First-principles data

B2 InPd was studied in GGA-PBEsol, where its volume of the conventional unit cell equals 34.75 Å³, its number of formula units Z equals 1 and its volume per atom equals 17.37 Å³. VGe₂ (space group P6₂22) was studied in r²SCAN, where its volume of the conventional unit cell equals 129.7 Å³ and its number of atoms in the cell equals 9. Within r²SCAN, Mg₂SrAs₂ (space group P-3m1) is found to have a volume of the conventional unit cell of 124.8 Å³ and a number of formula units Z of 1. YH₃O₃ (space group P6₃) was studied in MACE-MPA-0 (machine-learned potential) (remark: doubtful), where its volume of the conventional unit cell (Z = 2) equals 123.6 Å³ and its volume per atom equals 8.825 Å³. Within rev-vdW-DF2, Cd3ZnS4 (space group P-43m) is found to have a volume of the conventional unit cell of 193.6 Å³, a number of formula units Z of 1 and a volume per atom of 24.20 Å³. Within BEEF-vdW, AuAgPt₈ (space group P2/m) is found to have a volume of the conventional unit cell of 163.5 Å³ and a number of atoms in the cell of 10. Within r²SCAN+U, 2H-FeCuO₂ is found to have a volume of the conventional unit cell of 91.44 Å³ and a number of atoms in the cell of 8. Within r²SCAN, Ir₅AgS₈ (space group F-43m) is found to have a volume of the conventional unit cell (56 atoms) of 998.5 Å³. Within r²SCAN+rVV10, YF₃ (space group Cmcm) is found to have a volume of the conventional unit cell of 189.0 Å³ and a number of atoms in the cell of 16. Dy2TaNbO8 (space group P2) was studied in GGA-PBEsol (remark: doubtful: the cells may be in different spin or electronic states, so their differences needn't come from the stated change), where its volume of the conventional unit cell (12 atoms) equals 145.4 Å³. Within r²SCAN+U, MnLi₄OF₅ (space group C2/m) is found to have a volume of the conventional unit cell (Z = 2) of 209.2 Å³. Within r²SCAN+rVV10, Ge₂TiNbO₆ (space group R3) is found to have a volume of the conventional unit cell (hexagonal axes, 30 atoms) of 422.5 Å³ and a volume per atom of 14.08 Å³. TlBiO2 (space group P2/c) was studied in r²SCAN+rVV10, where its volume of the conventional unit cell equals 159.5 Å³ and its number of formula units Z equals 2. Within PET-OMAD-S (machine-learned potential), LiCs₂SbI₆ (space group Fm-3m) is found to have a volume of the conventional unit cell of 1638 Å³, a number of atoms in the cell of 40 and a volume per atom of 40.94 Å³. Within LDA, AlGa₂N₂Sb (space group P3m1) is found to have a volume of the conventional unit cell of 93.19 Å³ and a number of atoms in the cell of 6. Mg2Al2Se5 (space group P-3m1) was studied in HSE06, where its volume of the conventional unit cell (Z = 1) equals 219.5 Å³. Within GGA-PBEsol, CrB-type GaSc is found to have a volume of the conventional unit cell of 155.1 Å³ and a number of atoms in the cell of 8. CuGe₄S₂Se₃ (space group R3m) was studied in GGA-PBEsol, where its volume of the conventional unit cell (hexagonal axes) equals 611.5 Å³ and its number of formula units Z equals 3. Within r²SCAN, InAuMg (space group F-43m) is found to have a volume of the conventional unit cell of 268.6 Å³, a number of atoms in the cell of 12 and a volume per atom of 22.38 Å³. Al₂NiFe (space group P4/mmm) was studied in r²SCAN, where its volume of the conventional unit cell (4 atoms) equals 46.30 Å³. Within r²SCAN+rVV10, Mo₃NaSi₆N₁₂ (space group P-62m) is found to have a volume of the conventional unit cell of 243.5 Å³ and a number of formula units Z of 1. alpha-Mn₂O₃ (space group Ia-3) was studied in PET-OMat-S (machine-learned potential), where its volume of the conventional unit cell (Z = 16) equals 887.7 Å³ and its volume per atom equals 11.10 Å³. Within PET-OMAD-S (machine-learned potential), AlGa₄InN₆ (space group P3m1) is found to have a volume of the conventional unit cell of 142.6 Å³ and a number of formula units Z of 1. Sb₂Se₂Te (space group R3m) was studied in rev-vdW-DF2, where its volume of the conventional unit cell (hexagonal axes, Z = 3) equals 432.3 Å³.